First-principles data

CoRuSb₄ (P2/m)
functional: r²SCAN
magnitude of the Co quadrupole coupling constant: 13.1 MHz
maximum cobalt nuclear quadrupole resonance (NQR) frequency: 2.76 MHz

MnSeO₄·H₂O (C2/c)
functional: r2SCAN+U
magnitude of the H quadrupole coupling constant: 0.219 MHz
maximum hydrogen nuclear quadrupole resonance (NQR) frequency: 0.169 MHz
V_zz(Se): -1.91 ×10²¹ V/m²
Se-site field-gradient asymmetry parameter: 0.77

NaCrF4 (P21/c)
functional: r2SCAN+U
magnitude of the Cr quadrupole coupling constant: 11.5 MHz
maximum chromium nuclear quadrupole resonance (NQR) frequency: 5.76 MHz

LaCu₁₁Al (C2/m)
functional: r²SCAN
magnitude of the Al quadrupole coupling constant: 5.17 MHz
maximum aluminum nuclear quadrupole resonance (NQR) frequency: 1.40 MHz

MgGa₂Cl₆ (C2/c)
functional: r2SCAN+rVV10
magnitude of the Ga quadrupole coupling constant: 45.3 MHz
maximum gallium nuclear quadrupole resonance (NQR) frequency: 23.9 MHz

Ba₃SrIn (Pmma)
functional: r²SCAN
magnitude of the In quadrupole coupling constant: 130 MHz
maximum indium nuclear quadrupole resonance (NQR) frequency: 20.5 MHz

NaLa2NpO6 (P21/c)
functional: r2SCAN+U
magnitude of the La quadrupole coupling constant: 93.4 MHz
maximum lanthanum nuclear quadrupole resonance (NQR) frequency: 19.6 MHz

TlPbBiS₃ (P2₁/m)
functional: r2SCAN+rVV10
magnitude of the Bi quadrupole coupling constant: 27.1 MHz
maximum bismuth nuclear quadrupole resonance (NQR) frequency: 4.31 MHz

Li₂UV₂S₆ (C2/m)
functional: r²SCAN
magnitude of the V quadrupole coupling constant: 4.14 MHz
maximum vanadium nuclear quadrupole resonance (NQR) frequency: 0.830 MHz

KZn(CO3)F (P-6c2)
functional: r²SCAN
magnitude of the O quadrupole coupling constant: 7.72 MHz
maximum oxygen nuclear quadrupole resonance (NQR) frequency: 2.20 MHz
V_zz(F): 8.44 ×10²¹ V/m²
F-site field-gradient asymmetry parameter: 0.00

NaMnIn₂Cl₅ (Cmc2₁)
functional: r2SCAN+U+rVV10
magnitude of the Mn quadrupole coupling constant: 14.9 MHz
maximum manganese nuclear quadrupole resonance (NQR) frequency: 4.23 MHz

GdRuSi (P4/nmm)
functional: r²SCAN
magnitude of the Ru quadrupole coupling constant: 84.7 MHz
maximum ruthenium nuclear quadrupole resonance (NQR) frequency: 25.4 MHz
V_zz(Si): 0.23 ×10²¹ V/m²
Si-site field-gradient asymmetry parameter: 0.00

CaRuGe3 (I4mm)
functional: r²SCAN
magnitude of the Ru quadrupole coupling constant: 27.7 MHz
maximum ruthenium nuclear quadrupole resonance (NQR) frequency: 8.32 MHz

CaCo₂Ge₂ (I4/mmm)
functional: r²SCAN
magnitude of the Co quadrupole coupling constant: 28.2 MHz
maximum cobalt nuclear quadrupole resonance (NQR) frequency: 6.04 MHz
V_zz(Ge): 7.92 ×10²¹ V/m²
Ge-site field-gradient asymmetry parameter: 0.00
magnitude of the Ge quadrupole coupling constant: 37.5 MHz
maximum germanium nuclear quadrupole resonance (NQR) frequency: 6.25 MHz

MgPd₃Ga₂ (P4/mmm)
functional: r²SCAN
magnitude of the Ga quadrupole coupling constant: 2.61 MHz
maximum gallium nuclear quadrupole resonance (NQR) frequency: 1.30 MHz

SrMgCu₂Zn (Imm2)
functional: r²SCAN
magnitude of the Mg quadrupole coupling constant: 1.40 MHz
maximum magnesium nuclear quadrupole resonance (NQR) frequency: 0.418 MHz
V_zz(Zn): -3.73 ×10²¹ V/m²
Zn-site field-gradient asymmetry parameter: 0.13
magnitude of the Zn quadrupole coupling constant: 11.0 MHz
maximum zinc nuclear quadrupole resonance (NQR) frequency: 3.29 MHz